First-principles data

MgNiP2O7 (space group P-1) by r2SCAN+U -> T_N 3.2 K, mean-field transition temperature T_MF 12 K, asymptotic Curie temperature 3.3 K, magnon band width 5.2 meV, fastest spin-wave speed 1.1 km/s, spin-wave velocity along the slowest direction 0.15 km/s
famatinite-type In3GaAs4 by BEEF-vdW -> elastic stiffness coefficient c44 35.20 GPa, Poisson's ratio ν_H in the Hill approximation 0.264, Vickers hardness (empirical model) 4.061 GPa, longitudinal sound velocity v_l (polycrystalline) 4.023 km/s, isotropic aggregate V_S 2.278 km/s, Debye temperature Θ_D from the average sound velocity 246.7 K
CuV4O10 (space group C2/m) by DFT-r2SCAN -> average volume per atom 12.0 Å3/atom
LaMg2Ni9 (space group R-3m), Ni interstitial migration, path: the easiest by r2SCAN on a learned potential's paths -> E_mig 0.79 eV
Pt3Al (space group I4/mmm) by DFT-PBEsol -> R at 589 nm 61.87 %, refractive index at a wavelength of 589 nm 3.332, extinction coefficient at 589 nm 4.024, refractive index at a wavelength of 193 nm 1.975, extinction coefficient at 193 nm 1.436
YPt8Sb2 (space group C2/m) by DFT-r2SCAN -> mean atoms-in-molecules (AIM) charge on Y 1.95 e, mean atoms-in-molecules (AIM) charge on Pt -0.48 e, mean atoms-in-molecules (AIM) charge on Sb 0.95 e
C18H10Cl2O2S2 (space group P-1) by r2SCAN+rVV10 shifted to the HSE06 gap -> computed absorption edge offset above E_g 0.01 eV, photon energy at which the direct absorption coefficient reaches 10 μm⁻¹ 2.01 eV, ideal solar cell efficiency for a 0.5 μm thick absorber with direct absorption only 19.4 %
Ba5Ga5Sn (space group P-6m2) by DFT (LDA) -> near-Fermi-level density of states (DOS, window half-width ≈ 0.4 eV) 0.428 states/eV per atom
m-ZrO2, (Ga_Zr + Sr_Zr) complex by DFT-HSE06 (remark: the host may rearrange around Ga_Zr–Sr_Zr(0)) -> magnetic moment (q = 0) 1 μB
MgLu2TiO6 (space group R-3) by PET-OMAD-S (machine-learned potential) -> lowest Γ-point phonon frequency excluding acoustic modes (imaginary reported as negative) 110.8 cm-1, orientation-averaged phonon thermal conductivity at 300 K 2.057 W/m-K, κ_L (⊥ c, 300 K) 2.049 W/m-K, κ_ph ∥ c at 300 K 2.072 W/m-K, direction-averaged lattice contribution to the thermal conductivity at 300 K with every element isotopically pure 2.062 W/m-K
Ba6Ag5Au (space group Cmmm) by DFT-r2SCAN -> reflectivity (450 nm) 50 %, reflectivity (550 nm) 35 %, reflectivity (633 nm) 24 %, reflectivity (650 nm) 24 %
Hf2Fe3Ru (space group P63/mmc) by DFT-r2SCAN -> EFG V_zz (Hf) 1.27 ×10²¹ V/m², quadrupole asymmetry parameter for hafnium 0.00, absolute value of the nuclear quadrupole coupling constant of hafnium 104 MHz, Hf NQR frequency ν_NQR (highest line) 22.2 MHz, EFG V_zz (Fe) -3.53 ×10²¹ V/m², quadrupole asymmetry parameter for iron 0.59